DFT results

When BY in Cmcm is calculated with r2SCAN, the density is 4.48 g/cm³, the cohesive energy is 5.61 eV/atom and the states at Fermi level is 0.604 per eV per atom. We ran r2SCAN on CsCl-type TiZn and found that its density is 6.18 g/cm³, its energy above competing phases is 33 meV/atom, its cohesive energy is 3.31 eV/atom and its states at Fermi level is 0.23 per eV per atom. As measured, MgSe (cubic) has a density of 4.2 g/cm³. As measured, MgSe (phase not stated) has a cohesive energy of 662 kJ/mol (heats of formation). We ran r2SCAN+rVV10 on magnesium selenide in I4/m and found that its density is 4.06 g/cm³, its energy above competing phases is 38 meV/atom and its cohesive energy is 3.69 eV/atom. We ran r2SCAN on Sc3Mg4Al in I4/mmm and found that its density is 2.43 g/cm³, its cohesive energy is 2.87 eV/atom and its states at Fermi level is 0.553 per eV per atom. We ran r2SCAN on Mo2Si5V4 in Ibam and found that its density is 6.18 g/cm³, its energy above competing phases is 16 meV/atom, its cohesive energy is 5.38 eV/atom and its states at Fermi level is 0.67 per eV per atom. When Sn2MoO7 in P21/c is calculated with r2SCAN+rVV10, the density is 6.14 g/cm³, the energy above competing phases is 26 meV/atom and the cohesive energy is 5.27 eV/atom. When CdPb4S3Se2 in I4/mmm is calculated with HSE06, the density is 7.350 g/cm³, the mean distance to the nearest neighbour is 2.766 Å, the lattice constant a is 4.267 Å, the lattice constant c is 29.67 Å and the mean distance from the Cd site to its 2 nearest neighbours is 2.577 Å. When LaY2Pd in Cmcm is calculated with r2SCAN, the density is 5.89 g/cm³.